First-principles data

| Compound | Space group | Theory | Remark | Result |
|---|---|---|---|---|
| LiEuLuSe3 | C2/m | DFT (r2SCAN) | - | total spin moment per formula unit 0.00 μB |
| Cs3K2Sr2Ta2O8F3 | #12 | PBE0 | - | magnetic moment per formula unit 0.00 μB |
| Sr3Fe3NbSi2O14 | #150 | r2SCAN+U | the magnetic order is undecided | magnetic moment 5.00 μB per formula unit |
| RbNaY2Te4 | #166 | DFT (r2SCAN) | - | total magnetic moment 0.00 μB/formula unit |
| Fe3Ru4Si | I4/mmm | DFT (r2SCAN) | - | total spin moment 0.00 μB per formula unit |
| LiV3O3F7 | #1 | r2SCAN+U | the magnetic order is undecided | magnetic moment 0.00 μB/formula unit |
| cubic double perovskite Ba2YbTaO6 | - | r2SCAN+rVV10 | the magnetic order is undecided | total magnetic moment 1.0 μB/formula unit |
| SbFeO3 | R3m | DFT (r2SCAN) | - | total spin moment 0.00 μB/formula unit |